DFT-PBEsol predicts that the potassium sodium gold carbide KNa2Au3C6 (#12) has a unit cell volume of 476.1 Å³ and a number of atoms in the cell of 24.